Simulation summary

Calculations on hexagonal TaZr4Hf3C4N4 (space group P6_3/mmc, No. 194) with DFT (r2SCAN) yield a total spin moment per formula unit of 0.00 μB.

With r²SCAN+rVV10, we obtain for rhombohedral In6Sc11Cs2 (space group R-3m, No. 166) (remark: the magnetic order is undecided) a magnetic moment of 3.98 μB per formula unit.

Calculations on orthorhombic Cr2Pa3Si3 (space group Cmcm, No. 63) with DFT (r2SCAN) yield a total magnetic moment per formula unit of 0.00 μB.

Calculations on rhombohedral PaLaO4 (space group R-3m, No. 166) with DFT-PBEsol yield a total magnetic moment per formula unit of 0.00 μB.

Calculations on CaMgCu (space group Pnma) with r²SCAN+rVV10 yield a total magnetic moment per formula unit of 0.00 μB.

Calculations on tetragonal SnRh2V (space group I4/mmm, No. 139) with DFT-PBEsol (remark: other calculations of this phase find no net moment) yield a total spin moment of 1.17 μB/formula unit.

Calculations on rhombohedral Pt2Co7Y3 (space group R-3m, No. 166) with hybrid DFT (HSE06) (remark: another spin order may be lower) yield a total magnetic moment of 11.97 μB/formula unit.

Calculations on tetragonal FeHf4Sb2 (space group I4/mcm, No. 140) with DFT-PBE (remark: another spin order may be lower) yield a total magnetization of 0.57 μB per formula unit.

Calculations on Li3PdSi (space group R3m) with DFT-PBEsol yield a magnetic moment of 0.00 μB per formula unit.

With DFT (r2SCAN), we obtain for triclinic Zn2KPo2 (space group P1, No. 1) a total magnetization of 0.00 μB per formula unit.

With DFT (r2SCAN), we obtain for cubic RhCoMnSi (space group F-43m, No. 216) a total magnetic moment per formula unit of 5.0 μB.

With DFT-PBEsol, we obtain for hexagonal Sn4Cu2Fe6Ho3 (space group P6_3mc, No. 186) (remark: 4f moments left out) a net magnetic moment of 0.00 μB per formula unit.

Calculations on Sc2RuCo3 (space group R-3m) with hybrid DFT (HSE06) yield a total magnetic moment of 5.34 μB per formula unit.

Calculations on KNbN2 (space group P212121) with DFT (r2SCAN) yield a magnetic moment of 0.00 μB/formula unit.

Calculations on tetragonal AlTaO4 (aluminum tantalate) (space group I4_1md, No. 109) with DFT (r2SCAN) yield a net magnetic moment of 0.00 μB/formula unit.

Calculations on trigonal PdMgF6 (space group P312, No. 149) with DFT (r2SCAN) yield a net moment of 0.00 μB/formula unit.

Calculations on Tm2BiAuV4O16 (space group P-4m2) with DFT (r2SCAN) (remark: 4f moments left out) yield a total spin moment per formula unit of 0.00 μB.

With r²SCAN+rVV10, we obtain for monoclinic C16H12CuN8 (space group C2/c, No. 15) a total magnetic moment of 1.00 μB/formula unit.

Calculations on orthorhombic Na2SiO3 (sodium metasilicate) (space group Cmc2_1, No. 36) with r²SCAN+rVV10 yield a total spin moment per formula unit of 0.00 μB.

With RPBE, we obtain for alpha-manganese telluride a total magnetic moment of 0.00 μB/formula unit.

With PBE+U, we obtain for CsFe3F10 (space group Pma2) a magnetic moment per formula unit of 0.00 μB.

With r²SCAN+rVV10, we obtain for tetragonal Nb2Ba3O7 (space group I4/mmm, No. 139) a total magnetic moment of 0.00 μB per formula unit.

With DFT (r2SCAN), we obtain for beta-zirconium monosilicide a total magnetic moment of 0.00 μB per formula unit.

Calculations on monoclinic CuPb2Cl6 (space group P2_1/c, No. 14) with r²SCAN+U+rVV10 yield a total spin moment of 1.00 μB per formula unit.

With r²SCAN+U, we obtain for monoclinic V3BaRb2F12 (space group C2/m, No. 12) a net magnetic moment of 7.00 μB per formula unit.

Calculations on cubic In2Sr6N (space group Fm-3m, No. 225) with DFT (r2SCAN) yield a net moment of 2.45 μB/formula unit.

Calculations on hexagonal Hf2CBi (space group P6_3/mmc, No. 194) with DFT (r2SCAN) yield a magnetic moment of 0.00 μB/formula unit.

With DFT-PBEsol, we obtain for rhombohedral NiNaAsO4 (space group R-3, No. 148) a magnetic moment per formula unit of 0.00 μB.

Calculations on RuWN2 (space group P63/mmc) with r²SCAN+rVV10 (remark: the magnetic order is undecided) yield a magnetic moment of 0.98 μB/formula unit.

With r²SCAN+U, we obtain for monoclinic Cr2O3 (chromia) (space group C2/c, No. 15) a total spin moment per formula unit of 0.00 μB.

With DFT (r2SCAN), we obtain for tetragonal AgCoGe (space group I4/mmm, No. 139) (remark: the magnetic order is undecided) a total magnetization of 0.00 μB per formula unit.

With r²SCAN+U, we obtain for Mn7Ti2O18 (space group C2/m) (remark: the magnetic order is undecided) a magnetic moment of 15.00 μB/formula unit.